{"formula": "MgHfPt₂Sb₂", "sg": "No. 122", "xc": "PBEsol", "conventional cell volume (24 atoms) [Å³]": 501.4, "volume per atom [Å³]": 20.89}
{"formula": "ScAg₂InO₄", "sg": "No. 164", "xc": "rMS-RPBEl", "conventional cell volume (8 atoms) [Å³]": 118.1}
{"formula": "L12 PtPd₃", "xc": "HSE12s", "conventional cell volume [Å³]": 59.45, "number of formula units Z": 1, "volume per atom [Å³]": 14.86}
{"formula": "Lu₂PdCu", "sg": "No. 26", "xc": "PBEsol", "conventional cell volume (Z = 2) [Å³]": 158.7}